Crystal, Space group, System, Functional, Result
Cs2BaPaSe4, P2/m, -, r²SCAN+rVV10, average electron effective mass 4.00 mₑ
O5Pb2Te, #15, n-type conduction, HSE06+SOC, maximum power factor divided by relaxation time at 300 K 5.5 ×10¹⁰ W/(m K² s); maximum power factor divided by relaxation time at 600 K 15 ×10¹⁰ W/(m K² s); maximum power factor divided by relaxation time at 900 K 29 ×10¹⁰ W/(m K² s)
F2S3SnSr2, #62, at T = 600 K, r²SCAN, cutoff frequency for 50% of the phonon heat transport in 100 nm grains 47 cm^-1; cutoff frequency for 90% of the phonon heat transport in 100 nm grains 172 cm^-1
B2BiO6Y, #148, -, r²SCAN, "B 2p electron count per atom (filled states) 1.0; boron 2p band centre (filled states only, valence band top at zero) -4.77 eV; O 2p electron count per atom (filled states) 4.9; oxygen 2p band centre (filled states only, valence band top at zero) -3.18 eV"
C16H16ClNO2S2, #7, -, HSE, calculated E_g^dir 3.00 eV; calculated E_g^SOC 2.93 eV
Fr2CO3·3H2O, #13, -, r²SCAN, electric field gradient V_zz at Fr -8.90 ×10²¹ V/m²; electric field gradient asymmetry η at the francium nucleus 0.62; electric field gradient V_zz at C 3.01 ×10²¹ V/m²; electric field gradient asymmetry η at the carbon nucleus 0.26
ScHf3S6, C2/m, -, r²SCAN, interband contribution to ε_2 at 3 eV 3.8; interband contribution to ε_2 at 5 eV 6.5
1T-HfSe2, #164, "interstitial hafnium, under the most favorable growth conditions for the defect", r²SCAN+rVV10 with HSE06 band edges, midgap formation energy -0.56 eV